Calculated properties

Y6P2SbAs3 (Cm, no. 8) was studied in r2SCAN meta-GGA, where its unit cell volume equals 597.7 Å³, its number of formula units Z equals 2 and its volume per atom equals 24.91 Å³.

Within r²SCANh, Zn16PdTi15O48 (R3, no. 146) is found to have a unit cell volume (hexagonal axes, 240 atoms) of 2460 Å³.

Dy2ReO5 (I4/m, no. 87) was studied in r2SCAN meta-GGA, where its unit cell volume (Z = 4) equals 416.6 Å³.

Within r2SCAN meta-GGA, CrPd7Cu4 (C2/m, no. 12) is found to have a unit cell volume (24 atoms) of 331.7 Å³.